First-principles data

Cu2S4TiZn (I-42m)
functional: r2SCAN
highest polar longitudinal frequency: 440 cm-1

CsIn2KPb2 (P4mm)
functional: HSE06
shear modulus (Hill average): 7.15 GPa
Young's modulus (Hill average): 18.19 GPa
elastic constant C11: 31.88 GPa
elastic constant C12: 16.60 GPa
elastic constant C13: 7.13 GPa
elastic constant C33: 12.44 GPa

CrMoV2 (Fm-3m), -0.75% uniaxial strain parallel to [110]
functional: PBEsol
lowest optical phonon at the zone centre (negative if imaginary): 243.6 cm⁻¹

AgBa2In4Pt3 (P-4m2)
functional: r2SCAN
mean Bader charge (Ba): 1.32 e
mean Bader charge (Pt): -1.30 e
mean Bader charge (Ag): -0.45 e
mean Bader charge (In): 0.43 e